Simulation summary

Compound	Space group	Method	Unit cell volume [Å³]	Number of formula units Z	Volume per atom [Å³]
monoclinic Br12 Li1 Na1 Nb2	No. 7	PBE+D3(BJ)	919.1	2	28.72